Computed values

r²SCAN+U gives AsLi2Ni3O8 (space group No. 148) a 298 K rms displacement ⟨u_c²⟩^(1/2) of lithium atoms of 0.097 Å, a u_rms of Li perpendicular to c at 298 K of 0.098 Å, a 298 K rms displacement ⟨u_c²⟩^(1/2) of nickel atoms of 0.057 Å, a u_rms of Ni perpendicular to c at 298 K of 0.058 Å, a 298 K rms displacement ⟨u_c²⟩^(1/2) of arsenic atoms of 0.049 Å and a u_rms of As perpendicular to c at 298 K of 0.059 Å. r²SCAN+rVV10 predicts that rubidium potassium hydride (Rb2KH3) (space group No. 71) has a H a-axis RMS displacement at 298 K of 0.209 Å, an RMS atomic displacement (H, b axis, 298 K) of 0.211 Å and a 298 K rms displacement ⟨u_c²⟩^(1/2) of hydrogen atoms of 0.208 Å.